Computed values

GGA-PBE predicts that Mg7Dy [Pmmn, orthorhombic] has an elastic shear modulus of 16 GPa and a modulus of elasticity of 42 GPa.
r2SCAN+rVV10 gives BiSrAgTe3 [Cmcm, orthorhombic] an elastic shear modulus of 17 GPa and a modulus of elasticity of 45 GPa.